Computed values

r2SCAN+U gives Li2BaCoO4 (space group I-42m) a N_v at 300 K of 3.2e+20 per cm³, a splitting between the top valence band and the next same-spin band of 0.00 eV and a depth of the opposite-spin valence-band top below the VBM of 0.01 eV. r²SCAN gives ScCm(BO3)2 (space group R-3) a N_v at 300 K of 9.8e+19 per cm³, a splitting between the top valence band and the next same-spin band of 0.30 eV and a depth of the opposite-spin valence-band top below the VBM of 0.91 eV. r2SCAN+U+rVV10 gives K2MoBrCl6 (space group P1) a N_v at 300 K of 7e+19 per cm³, a splitting between the top valence band and the next same-spin band of 0.17 eV and a depth of the opposite-spin valence-band top below the VBM of 0.30 eV. r2SCAN+U predicts that NaFe3V3O12 (space group P1) has a N_v at 300 K of 7.4e+20 per cm³, a splitting between the top valence band and the next same-spin band of 1.33 eV and a depth of the opposite-spin valence-band top below the VBM of 0.11 eV. r2SCAN+rVV10 gives RbEuBr3 (space group I4/mcm) a N_v at 300 K of 1.5e+21 per cm³ and a splitting between the top valence band and the next same-spin band of 0.00 eV. r2SCAN+U gives ZnCrVO4 (space group Imma) a N_v at 300 K of 9.3e+19 per cm³, a splitting between the top valence band and the next same-spin band of 0.03 eV and a depth of the opposite-spin valence-band top below the VBM of 0.75 eV. r2SCAN+U+rVV10 predicts that Rb3K3CrBr8 (space group C2/m) has a N_v at 300 K of 4.9e+20 per cm³, a splitting between the top valence band and the next same-spin band of 0.86 eV and a depth of the opposite-spin valence-band top below the VBM of 1.69 eV. r2SCAN+rVV10 gives RbLiOsCl6 (space group P312) a N_v at 300 K of 2.7e+20 per cm³, a splitting between the top valence band and the next same-spin band of 1.81 eV and a depth of the opposite-spin valence-band top below the VBM of 0.51 eV.